DFT results

* Hf2Ge (101) (I4/mcm) covered by Zr2Ni (101) (I4/mcm): r²SCAN+rVV10 interface separation energy 4.35 J/m², shortest interatomic distance across the interface 2.56 Å, work function difference (Zr2Ni minus Hf2Ge) 0.02 eV
* CuGaO2 (01-12) (R-3m) covered by MgO (100) (Fm-3m): r²SCAN+rVV10 interface separation energy 1.59 J/m², shortest interatomic distance across the interface 1.98 Å, potential step due to the interface dipole -1.71 eV
* P63/mmc PtSb(10-10) on P63mc AlN(11-20): r²SCAN+rVV10 (remark: this method failed a lab check: work of separation) interface separation energy 1.05 J/m²
* P63/mmc Ti(10-11) on P63/mmc Dy(10-10): r²SCAN+rVV10 interface separation energy 2.91 J/m², shortest interatomic distance across the interface 2.79 Å, work function difference (Ti minus Dy) 0.68 eV
* double-layer LuOBr: r²SCAN+rVV10 separation work 0.277 J/m², ks 20.2 GPa/nm, interlayer gap between outermost atomic planes 2.84 Å
* Ia-3d Y3Al5O12(110) on F-43m TiPtSn(110): r²SCAN+rVV10 interface separation energy 2.26 J/m², shortest interatomic distance across the interface 1.78 Å, potential step due to the interface dipole -1.84 eV
* Rh (111)/TiSi (210) interface: r²SCAN+rVV10 (remark: this method failed its lab check) work of interfacial separation per unit area 4.82 J/m², interfacial work of adhesion (bounded above by 2γ of the metal) 4.82 J/m², contact angle θ 36 degrees
* Fe (110)/corundum-structured Ga2O3 (11−20) interface: r²SCAN+rVV10 (remark: this method failed a lab check: a work of adhesion's change between two substrates) work of interfacial separation per unit area 2.18 J/m², interfacial work of adhesion (bounded above by 2γ of the metal) 2.18 J/m², contact angle θ 103 degrees